DFT results

NaSrBr3 (Cmcm, No. 63) by DFT-r2SCAN → conventional cell volume 598.4 Å³, number of formula units Z 4
Hf2TaMoSi4 (Pmm2, No. 25) by DFT-PBEsol → unit cell volume (Z = 1) 128.9 Å³